First-principles data

Calculations on MgZrRhPd (No. 216) with r²SCAN yield a nearest neighbours (Mg–Pd) of 2.79 Å, a nearest neighbours (Mg–Rh) of 2.79 Å and a nearest neighbours (Zr–Rh) of 2.79 Å.